Computed values

Task: estimate the PBEsol result for Ti3In [P4/mmm].
Answer: cell volume V (4 atoms) 70.41 Å³

Q: What does r2SCAN give for LiN3Si2 [Cmc2_1]?
A: The cell volume V (24 atoms) is 232.6 Å³.